DFT-r2SCAN run on PtCu2Si (P2_1/m) finished: net magnetic moment per formula unit = 0.00 μB
r2SCAN+rVV10 run on chalcostibite copper antimony disulfide (Pnma) finished: magnetic moment = 0.00 μB per formula unit
DFT-r2SCAN run on Sn7AgGe16O48 (C2) (remark: the magnetic order is undecided) finished: magnetic moment per formula unit = 1.00 μB
rev-vdW-DF2 run on RbBiC2O6 (P2_1) finished: net magnetic moment = 0.00 μB per formula unit
r2SCAN+rVV10 run on Na15Ba12PtAs16 (Cm) finished: magnetic moment per formula unit = 0.00 μB
DFT-r2SCAN run on PbPdK (P4/nmm) finished: net magnetic moment = 0.00 μB per formula unit
DFT-PBE run on MnLa2Si3 (P6/mmm) finished: total magnetic moment = 0.00 μB/formula unit
DFT-HSE06 run on Ni3Rh2 (Immm) finished: net moment = 4.99 μB/formula unit